DFT results

compound & symmetry & theory & elastic stiffness constant C$_{11}$ [GPa] & elastic stiffness constant C$_{12}$ [GPa] & elastic stiffness constant C$_{13}$ [GPa] & elastic stiffness constant C$_{22}$ [GPa] & elastic stiffness constant C$_{23}$ [GPa] & elastic stiffness constant C$_{33}$ [GPa] \\
\hline
Nb2Ru3Zn & Cmmm & r²SCAN & 339 & 163 & 189 & 367 & 178 & 376 \\